Formula; Space group; System; Method; Median free path (heat carriers) [nm]; Median speed (heat carriers) [km/s]; Median lifetime (heat carriers) [ps]
BeB₂C₂; No. 59; at 600 K; r²SCAN; 46; 8.9; 4.6